β-Ga2O3–β-AlGaO3 heterointerface, (001) orientation, at the in-plane lattice constant of β-Ga2O3 by a dielectric-dependent hybrid with spin–orbit coupling (remark: this method failed a lab check: barrier for holes) -> hole barrier from the first layer into the second 0.140 eV